DFT results

Crystal  Space group  Method  Result
Y5SnBi4  I4/m  r²SCAN+rVV10  mean Bader basin volume V_Bader of Y 17.5 Å3; mean Bader basin volume V_Bader of Sn 43.7 Å3; mean Bader basin volume V_Bader of Bi 44.3 Å3
Ba3Au4Sn4  Immm  r2SCAN  mean Bader basin volume V_Bader of Ba 28.1 Å3; mean Bader basin volume V_Bader of Au 30.9 Å3; mean Bader basin volume V_Bader of Sn 28.4 Å3
Y2Cu4GaAl3  P-4m2  r2SCAN  mean Bader basin volume V_Bader of Y 16.0 Å3; mean Bader basin volume V_Bader of Cu 21.7 Å3; mean Bader basin volume V_Bader of Ga 18.1 Å3; mean Bader basin volume V_Bader of Al 11.1 Å3
Rb2BaGeBr6  P21/c  r²SCAN+rVV10  mean Bader basin volume V_Bader of Rb 29.3 Å3; mean Bader basin volume V_Bader of Ba 27.9 Å3; mean Bader basin volume V_Bader of Ge 17.6 Å3; mean Bader basin volume V_Bader of Br 43.0 Å3
Ti3CrCo2  Cmmm  r2SCAN  mean Bader basin volume V_Bader of Ti 10.3 Å3; mean Bader basin volume V_Bader of Cr 16.2 Å3; mean Bader basin volume V_Bader of Co 17.2 Å3
Sc2Ni  C2/m  r2SCAN  mean Bader basin volume V_Bader of Sc 15.8 Å3; mean Bader basin volume V_Bader of Ni 26.1 Å3
LaP7  P21/c  r2SCAN  mean Bader basin volume V_Bader of La 22.1 Å3; mean Bader basin volume V_Bader of P 20.5 Å3
triclinic Ag2Mo2O7  -  r2SCAN  mean Bader basin volume V_Bader of Ag 18.4 Å3; mean Bader basin volume V_Bader of Mo 9.2 Å3; mean Bader basin volume V_Bader of O 13.0 Å3
Pd4In  C2/m  r2SCAN  mean Bader basin volume V_Bader of Pd 16.2 Å3; mean Bader basin volume V_Bader of In 14.6 Å3
SrCaInAl  F-43m  r2SCAN  mean Bader basin volume V_Bader of Sr 20.7 Å3; mean Bader basin volume V_Bader of Ca 16.1 Å3; mean Bader basin volume V_Bader of In 41.9 Å3; mean Bader basin volume V_Bader of Al 39.4 Å3
SrIn2Cl8  P2/c  r²SCAN+rVV10  mean Bader basin volume V_Bader of Sr 18.5 Å3; mean Bader basin volume V_Bader of In 16.6 Å3; mean Bader basin volume V_Bader of Cl 32.7 Å3
Tl4BiCl7  C2/m  r²SCAN+rVV10  mean Bader basin volume V_Bader of Tl 31.8 Å3; mean Bader basin volume V_Bader of Bi 19.6 Å3; mean Bader basin volume V_Bader of Cl 31.2 Å3
MgPt3Si  Cm  r2SCAN  mean Bader basin volume V_Bader of Mg 6.1 Å3; mean Bader basin volume V_Bader of Pt 23.0 Å3; mean Bader basin volume V_Bader of Si 8.2 Å3
SrMg30MnO32  P4/mmm  r²SCAN+U  mean Bader basin volume V_Bader of Sr 13.1 Å3; mean Bader basin volume V_Bader of Mg 4.5 Å3; mean Bader basin volume V_Bader of Mn 9.1 Å3; mean Bader basin volume V_Bader of O 14.3 Å3
Eu2MgH6  P-3m1  r2SCAN  mean Bader basin volume V_Bader of Eu 19.1 Å3; mean Bader basin volume V_Bader of Mg 5.6 Å3; mean Bader basin volume V_Bader of H 9.7 Å3
CdFe(SO4)2  C2/m  r²SCAN+U  mean Bader basin volume V_Bader of Cd 14.3 Å3; mean Bader basin volume V_Bader of Fe 9.7 Å3; mean Bader basin volume V_Bader of S 3.5 Å3; mean Bader basin volume V_Bader of O 14.5 Å3
Y3PtGe3  C2/m  r2SCAN  mean Bader basin volume V_Bader of Y 16.3 Å3; mean Bader basin volume V_Bader of Pt 25.4 Å3; mean Bader basin volume V_Bader of Ge 25.2 Å3
PdAu2O4  P4/ncc  r2SCAN  mean Bader basin volume V_Bader of Pd 13.7 Å3; mean Bader basin volume V_Bader of Au 16.5 Å3; mean Bader basin volume V_Bader of O 10.8 Å3
Hf4C2SbTe  P-6m2  r2SCAN  mean Bader basin volume V_Bader of Hf 13.4 Å3; mean Bader basin volume V_Bader of C 15.2 Å3; mean Bader basin volume V_Bader of Sb 28.2 Å3; mean Bader basin volume V_Bader of Te 27.7 Å3
Na2Li2NiTeO6  C2  r²SCAN+U  mean Bader basin volume V_Bader of Na 7.1 Å3; mean Bader basin volume V_Bader of Li 3.3 Å3; mean Bader basin volume V_Bader of Ni 9.4 Å3; mean Bader basin volume V_Bader of Te 8.6 Å3; mean Bader basin volume V_Bader of O 14.3 Å3
Sr3In2Ge2  Immm  r2SCAN  mean Bader basin volume V_Bader of Sr 22.2 Å3; mean Bader basin volume V_Bader of In 33.1 Å3; mean Bader basin volume V_Bader of Ge 40.9 Å3
Ag6Zn2Ga3  R-3m  r2SCAN  mean Bader basin volume V_Bader of Ag 17.6 Å3; mean Bader basin volume V_Bader of Zn 14.3 Å3; mean Bader basin volume V_Bader of Ga 16.1 Å3
BaRh2In2  Fddd  r2SCAN  mean Bader basin volume V_Bader of Ba 27.5 Å3; mean Bader basin volume V_Bader of Rh 24.7 Å3; mean Bader basin volume V_Bader of In 23.5 Å3
Cu3F8  P21/c  r2SCAN  mean Bader basin volume V_Bader of Cu 7.9 Å3; mean Bader basin volume V_Bader of F 13.1 Å3